PBEsol+U predicts that rhombohedral SnIn2FeO6 in R-3 (nonmagnetic calculation) (remark: doubtful: it includes the strain energy of another functional's geometry) has a relative energy vs. the run started from ferromagnetic order of 1425 meV per Fe atom.